formula & space group & functional & lightness (L*) & color coordinate a* & b* & CIELAB chroma C* \\
\hline
NiPd3Ga2 & Ibam & r²SCAN & 77 & 2 & 5 & 5 \\
Ba₅GaMg₄ & P4/mmm, No. 123 & r²SCAN & 79 & -3 & 3 & 4 \\
MgPd₅Zr₄ & P4/mmm, No. 123 & r²SCAN & 78 & 6 & 24 & 25 \\
Ag₂Hf₃ & I4/mmm, No. 139 & r²SCAN & 79 & 2 & 3 & 4 \\
Ag₂CuPt₃ & P3̄m1, No. 164 & r²SCAN & 83 & 1 & 6 & 6 \\
Ru₃Sc₂Si₄ & C2/c, No. 15 & r²SCAN & 76 & -1 & 2 & 2 \\
AsHf₂Te₂ & R3̄m, No. 166 & r2SCAN+rVV10 & 67 & -1 & 2 & 2 \\
Mn7O12 & Im-3 & r2SCAN+U & 55 & 6 & -8 & 10 \\
Ga₁₅InMg₄ & P4/mmm, No. 123 & r²SCAN & 96 & 0.00 & 1 & 1 \\
Ti3TaGa2C2 & P3m1 & r²SCAN & 75 & 1 & -1 & 1 \\
Al₂Pd₅Y₂Zr & P4/mbm, No. 127 & r²SCAN & 74 & 6 & 13 & 14 \\
K₂NpO₆Pt & I4/mmm, No. 139 & r²SCAN & 60 & -4 & 12 & 13 \\
AsIrO₄ & I4₁md, No. 109 & r²SCAN & 53 & 0.00 & -2 & 2 \\
Ca₂Ga₂Rh₅Sn & P4/mbm, No. 127 & r²SCAN & 78 & 2 & 8 & 8 \\
IrMg₄Pt₃ & P4/mmm, No. 123 & r²SCAN & 85 & 2 & 6 & 6 \\
BaCuAl6 & P4/mmm & r²SCAN & 81 & 0.00 & -4 & 4 \\
La₃SbTe₂ & Immm, No. 71 & r2SCAN+rVV10 & 57 & 2 & -6 & 6 \\
Al₃Ge₂NiZr₃ & P6̄2m, No. 189 & r²SCAN & 76 & 4 & 1 & 4 \\
C40 Si₂Ti & - & r²SCAN & 73 & 4 & 3 & 5 \\
MgAg4Ga & P4/mmm & r²SCAN & 89 & -1 & -2 & 2 \\
MgNbRu₂ & P4/mmm, No. 123 & r²SCAN & 79 & -2 & -1 & 2 \\
Al₄CuIrSr₂ & Amm2, No. 38 & r²SCAN & 74 & 9 & 5 & 10 \\
Cu₁₁YZn & C2/m, No. 12 & r²SCAN & 83 & 4 & 4 & 6 \\